yttrium aluminum oxide (YAlO3) [Pnma, #62] | a photodiode's simulation (drift-diffusion, with HSE06's gap and AMSET on r2SCAN's bands) | efficiency-bandwidth product: 0.00 GHz | quantum efficiency η at λ = 193 nm: 0.00 %